HfTi₃Co₂Au₂ (No. 8) by BEEF-vdW (remark: doubtful: it includes the strain energy of another functional's geometry) → alloy formation enthalpy from the P21/m parent compounds Hf₂CoAu and Ti₂CoAu 17.73 meV atom⁻¹